First-principles data

Cu3NiLa3 (space group Imm2, orthorhombic) was studied in r²SCAN, where its color coordinate L* equals 81, its CIELAB a* (+ red, − green) equals 1, its CIELAB b* equals 6 and its C* (CIELAB color) equals 6. Within r²SCAN, GaPt2Sc2 (space group Immm, orthorhombic) is found to have a color coordinate L* of 71, a CIELAB a* (+ red, − green) of 5, a CIELAB b* of 4 and a C* (CIELAB color) of 7. AgTe2 (space group P63/mmc, hexagonal) was studied in r2SCAN+rVV10, where its color coordinate L* equals 73, its CIELAB a* (+ red, − green) equals 6, its CIELAB b* equals 30 and its C* (CIELAB color) equals 31. Within r²SCAN, Ga11PdCa (space group C2/m, monoclinic) is found to have a color coordinate L* of 91, a CIELAB a* (+ red, − green) of 0.00, a CIELAB b* of 0.00 and a C* (CIELAB color) of 0.00. Within r²SCAN, ZnCuNiBa (space group R3m, rhombohedral) is found to have a color coordinate L* of 80, a CIELAB a* (+ red, − green) of 2, a CIELAB b* of 2 and a C* (CIELAB color) of 2. MgLaSb2 (space group P4/nmm, tetragonal) was studied in r2SCAN+rVV10, where its color coordinate L* equals 66, its CIELAB a* (+ red, − green) equals 1, its CIELAB b* equals -12 and its C* (CIELAB color) equals 12. GaZn2Zr3 (space group Cmmm, orthorhombic) was studied in r²SCAN, where its color coordinate L* equals 76, its CIELAB a* (+ red, − green) equals 1, its CIELAB b* equals 0.00 and its C* (CIELAB color) equals 1. Zn7Ag (space group Fm-3m, cubic) was studied in r²SCAN, where its color coordinate L* equals 96, its CIELAB a* (+ red, − green) equals 0.00, its CIELAB b* equals 2 and its C* (CIELAB color) equals 2.